Q: What does DFT-r2SCAN give for Mn3PdPt4 [Cmmm]?
A: The energy above hull (E_hull) is 0.0 meV per atom, the E_coh per atom is 5.19 eV atom⁻¹, the electronic density of states at the Fermi level N(E_F) is 0.46 per eV per atom, the bare linear specific-heat coefficient γ_b is 8.64 mJ/(mol K²), the D_calc is 14.74 g/cm3 and the ΔH_f (incl. SOC) is -0.605 eV atom⁻¹.

Q: What does PET-MAD, harmonic, on a structure that the potential relaxed and DFT didn't give for LaYCrO6 [P-1, no. 2]?
A: The ω_upper/ω_lower of the lowest phonon gap (MLIP, 1 if none) is 1.07, the MLIP zero-point energy E_ZPE is 66.3 meV per atom and the MLIP vibrational entropy S_vib at 298 K is 195.3 J/(mol K).

Task: estimate the DFT-r2SCAN result for SrNiOS [P4/nmm, no. 129].
Answer: C_v(50 K) 22.4 J/(mol K), C_v(100 K) 51.6 J/(mol K), C_v(200 K) 80.4 J/(mol K), C_v(298 K) 90.0 J/(mol K), C_v(600 K) 97.2 J/(mol K) and C_v(1000 K) 98.8 J/(mol K)

Task: estimate the PBEsol+DMFT result for the (10-10) surface of Ca3NiIn3Ge2 [P-62m] (6.3 Å film).
Answer: electronic heat capacity coefficient 17.784 mJ/(mol K²)

Task: estimate the r2SCAN+U result for RbCu4F8 [C2/m].
Answer: energy above hull (E_hull) 94 meV per atom, electronic density of states at the Fermi level N(E_F) 0.82 per eV per atom, bare linear specific-heat coefficient γ_b 25.1 mJ/(mol K²) and D_calc 3.58 g/cm3

Task: estimate the DFT-r2SCAN result for Sc3ZrSn2 [P-4m2, no. 115].
Answer: energy above hull (E_hull) 28 meV per atom, E_coh per atom 4.68 eV atom⁻¹, electronic density of states at the Fermi level N(E_F) 0.27 per eV per atom, bare linear specific-heat coefficient γ_b 3.78 mJ/(mol K²), D_calc 5.39 g/cm3 and ΔH_f (incl. SOC) -0.633 eV atom⁻¹

Q: What does DFT-r2SCAN give for Sc5In3 [P63/mcm, no. 193]?
A: The energy above hull (E_hull) is 41 meV per atom, the E_coh per atom is 3.87 eV atom⁻¹, the electronic density of states at the Fermi level N(E_F) is 1.12 per eV per atom, the bare linear specific-heat coefficient γ_b is 21.12 mJ/(mol K²) and the D_calc is 4.95 g/cm3.

Task: estimate the r2SCAN+rVV10 result for TlTbP2Se6 [P21, no. 4].
Answer: C_v(50 K) 103 J/(mol K), C_v(100 K) 166 J/(mol K), C_v(200 K) 212 J/(mol K), C_v(298 K) 229 J/(mol K), C_v(600 K) 244 J/(mol K) and C_v(1000 K) 247 J/(mol K)

Q: What does DFT-r2SCAN give for Ti3Pd4Au [Pmma, no. 51]?
A: The energy above hull (E_hull) is 82 meV per atom, the E_coh per atom is 4.78 eV atom⁻¹, the electronic density of states at the Fermi level N(E_F) is 0.63 per eV per atom, the bare linear specific-heat coefficient γ_b is 11.92 mJ/(mol K²), the D_calc is 10.28 g/cm3 and the ΔH_f (incl. SOC) is -0.547 eV atom⁻¹.

Q: What does DFT-r2SCAN give for Zr2RhGe2 [C2/m, no. 12]?
A: The energy above hull (E_hull) is 33 meV per atom, the E_coh per atom is 5.84 eV atom⁻¹, the electronic density of states at the Fermi level N(E_F) is 0.42 per eV per atom, the bare linear specific-heat coefficient γ_b is 4.95 mJ/(mol K²) and the D_calc is 8.07 g/cm3.

Task: estimate the r2SCAN+U result for CoTa2O6 [P42/mnm].
Answer: vibrational contribution to the entropy at 50 K 14.4 J/(mol K), vibrational contribution to the entropy at 100 K 46.8 J/(mol K), vibrational contribution to the entropy at 200 K 117.0 J/(mol K), vibrational contribution to the entropy at 298 K 179.1 J/(mol K), vibrational contribution to the entropy at 600 K 313.2 J/(mol K) and vibrational contribution to the entropy at 1000 K 422.1 J/(mol K)

Task: estimate the r2SCAN+rVV10 result for Sn3GeS4 [Pm, no. 6].
Answer: vibrational contribution to the entropy at 50 K 46.4 J/(mol K), vibrational contribution to the entropy at 100 K 116.8 J/(mol K), vibrational contribution to the entropy at 200 K 224.8 J/(mol K), vibrational contribution to the entropy at 298 K 298.4 J/(mol K), vibrational contribution to the entropy at 600 K 433.6 J/(mol K) and vibrational contribution to the entropy at 1000 K 534.4 J/(mol K)

Task: estimate the DFT-r2SCAN result for HfTaMn2Ir2Al2 [P-4m2, no. 115].
Answer: energy above hull (E_hull) 64 meV per atom, E_coh per atom 5.90 eV atom⁻¹, electronic density of states at the Fermi level N(E_F) 0.51 per eV per atom, bare linear specific-heat coefficient γ_b 9.68 mJ/(mol K²), D_calc 12.32 g/cm3 and ΔH_f (incl. SOC) -0.630 eV atom⁻¹

Task: estimate the PBEsol+DMFT result for Co2GaGe [Fm-3m, no. 225].
Answer: electronic heat capacity coefficient 25.920 mJ/(mol K²)

Task: estimate the DFT-r2SCAN result for La6YAl [P4/mmm, no. 123].
Answer: energy above hull (E_hull) 59 meV per atom, E_coh per atom 3.98 eV atom⁻¹, electronic density of states at the Fermi level N(E_F) 1.23 per eV per atom, bare linear specific-heat coefficient γ_b 23.28 mJ/(mol K²) and D_calc 5.85 g/cm3

Q: What does DFT-r2SCAN give for Rh3Ir4Pt2 [C2/m]?
A: The energy above hull (E_hull) is 26 meV per atom, the E_coh per atom is 6.25 eV atom⁻¹, the electronic density of states at the Fermi level N(E_F) is 1.15 per eV per atom, the bare linear specific-heat coefficient γ_b is 24.39 mJ/(mol K²), the D_calc is 18.97 g/cm3 and the ΔH_f (incl. SOC) is -0.016 eV atom⁻¹.

Task: estimate the DFT-r2SCAN result for Ba7In2P2 [Cmmm, no. 65].
Answer: energy above hull (E_hull) 65 meV per atom, E_coh per atom 3.09 eV atom⁻¹, electronic density of states at the Fermi level N(E_F) 0.49 per eV per atom, bare linear specific-heat coefficient γ_b 12.6 mJ/(mol K²) and D_calc 4.47 g/cm3

Q: What does DFT-r2SCAN give for Hf2FeGa3 [P63/mmc]?
A: The energy above hull (E_hull) is 34 meV per atom, the E_coh per atom is 4.76 eV atom⁻¹, the electronic density of states at the Fermi level N(E_F) is 0.45 per eV per atom, the bare linear specific-heat coefficient γ_b is 6.42 mJ/(mol K²), the D_calc is 10.77 g/cm3 and the ΔH_f (incl. SOC) is -0.440 eV atom⁻¹.

Q: What does PBEsol+DMFT give for a freestanding sheet of PtV2Se6 [C2/m, no. 12] (2-layer)?
A: The electronic heat capacity coefficient is 35.820 mJ/(mol K²).

Task: estimate the DFT-r2SCAN result for Au12Zn6Ge [R-3].
Answer: energy above hull (E_hull) 61 meV per atom, E_coh per atom 2.94 eV atom⁻¹, electronic density of states at the Fermi level N(E_F) 0.26 per eV per atom, bare linear specific-heat coefficient γ_b 11.8 mJ/(mol K²), D_calc 14.96 g/cm3 and ΔH_f (incl. SOC) -0.113 eV atom⁻¹

Q: What does PET-OMAD-S (machine-learned potential) give for TaNbAs2P2 [Cm, no. 8]?
A: The lowest zone-center optical phonon frequency (negative if imaginary) is 130.1 1/cm, the mean linear thermal expansivity at room temperature is 6.399 ×10⁻⁶ K⁻¹, the Grüneisen parameter at room temperature is 1.189, the constant-pressure heat capacity (Cp) at room temperature is 136.38 J/(mol K) and the S(298.15 K) is 160.80 J/(mol K).

Q: What does PBEsol+DMFT give for Nb2CoNi3 [Cmmm]?
A: The electronic heat capacity coefficient is 21.012 mJ/(mol K²).

Q: What does DFT-r2SCAN give for Y2Ni4ZnGe3 [P-4m2, no. 115]?
A: The energy above hull (E_hull) is 0.0 meV per atom, the E_coh per atom is 4.66 eV atom⁻¹, the electronic density of states at the Fermi level N(E_F) is 0.56 per eV per atom, the bare linear specific-heat coefficient γ_b is 13.3 mJ/(mol K²) and the D_calc is 7.36 g/cm3.

Task: estimate the DFT-r2SCAN result for Sr2Pd4GeSi3 [P-4m2, no. 115].
Answer: energy above hull (E_hull) 35 meV per atom, E_coh per atom 4.51 eV atom⁻¹, electronic density of states at the Fermi level N(E_F) 0.45 per eV per atom, bare linear specific-heat coefficient γ_b 10.7 mJ/(mol K²) and D_calc 6.69 g/cm3